## Mg6Rh5Cu (Immm)
DFT (r2SCAN) results
modulus of rigidity: 59.5 GPa
Young's modulus E: 153 GPa
Poisson's ratio: 0.29
mass density: 6.79 g/cc
B: 119 GPa
universal elastic anisotropy index: 0.52

## Tb5Br8 (C2/m)
r2SCAN+rVV10 results
modulus of rigidity: 14.8 GPa
Young's modulus E: 37.3 GPa
Poisson's ratio: 0.26
mass density: 6.04 g/cc
B: 25.2 GPa
universal elastic anisotropy index: 0.42

## Hf6GaSn2 (P-62m)
DFT (r2SCAN) results
modulus of rigidity: 70.5 GPa
Young's modulus E: 178 GPa
Poisson's ratio: 0.26
mass density: 11.9 g/cc
B: 123 GPa
universal elastic anisotropy index: 0.29

## Zr6MnSb2 (P-62m)
DFT (r2SCAN) results
modulus of rigidity: 57 GPa
Young's modulus E: 146 GPa

## La3FeO6 (Cmc2_1)
r2SCAN+U results
modulus of rigidity: 46.9 GPa
Young's modulus E: 125 GPa
Poisson's ratio: 0.33
mass density: 5.94 g/cc
B: 122 GPa
universal elastic anisotropy index: 0.26

## KAsO2NH (R-3)
DFT (r2SCAN) results
modulus of rigidity: 16 GPa
Young's modulus E: 40 GPa

## ZnTlAlSiAs4 (I-4)
r2SCAN+rVV10 results
modulus of rigidity: 39 GPa
Young's modulus E: 98 GPa

## YAu3Al3 (P2_1/m)
DFT (r2SCAN) results
modulus of rigidity: 40.7 GPa
Young's modulus E: 108 GPa
Poisson's ratio: 0.33
mass density: 9.65 g/cc
B: 106 GPa
universal elastic anisotropy index: 0.57

## NaGd(SO4)2 (P2_1/m)
DFT (r2SCAN) results
modulus of rigidity: 24.1 GPa
Young's modulus E: 61.2 GPa
Poisson's ratio: 0.27
mass density: 3.99 g/cc
B: 40.3 GPa
universal elastic anisotropy index: 3.2

## Mg2BiS (R-3m)
DFT (r2SCAN) results
modulus of rigidity: 18.7 GPa
Young's modulus E: 50.7 GPa
Poisson's ratio: 0.36
mass density: 5.42 g/cc
B: 58.3 GPa
universal elastic anisotropy index: 7.4

## Sc6GeAs2S3 (C2/m)
DFT (r2SCAN) results
modulus of rigidity: 64.3 GPa
Young's modulus E: 157 GPa
Poisson's ratio: 0.22
mass density: 4.23 g/cc
B: 93.2 GPa
universal elastic anisotropy index: 0.32

## V4Ni2N (Fd-3m)
DFT (r2SCAN) results
modulus of rigidity: 124 GPa
Young's modulus E: 315 GPa

## t-platinum dibismuthide
r2SCAN+rVV10 results
modulus of rigidity: 21 GPa
Young's modulus E: 56 GPa

## HfTa7Nb8C16 (P-1)
DFT (r2SCAN) results
modulus of rigidity: 222 GPa
Young's modulus E: 541 GPa

## AgMgGaF6 (P-31c)
DFT (r2SCAN) results
modulus of rigidity: 18.9 GPa
Young's modulus E: 51.1 GPa
Poisson's ratio: 0.35
mass density: 4.35 g/cc
B: 49.7 GPa
universal elastic anisotropy index: 1.4

## ZrRhPdIn (F-43m)
DFT (r2SCAN) results
modulus of rigidity: 36.9 GPa
Young's modulus E: 103 GPa
Poisson's ratio: 0.40
mass density: 9.91 g/cc
B: 166 GPa
universal elastic anisotropy index: 3.2